{"formula": "GdMg2Cu9", "sg": "P63/mmc", "xc": "r²SCAN", "conventional cell volume (24 atoms) [Å³]": 343.7}
{"formula": "Zn7BeTeSe7", "sg": "P1", "xc": "r²SCAN", "conventional cell volume (16 atoms) [Å³]": 362.1, "volume per atom [Å³]": 22.63}
{"formula": "CdZnSnO4", "sg": "Imma", "xc": "GGA-PBEsol", "conventional cell volume (Z = 4) [Å³]": 357.2}
{"formula": "Ag2AuIn", "sg": "P3m1", "xc": "r²SCAN", "conventional cell volume (4 atoms) [Å³]": 75.19}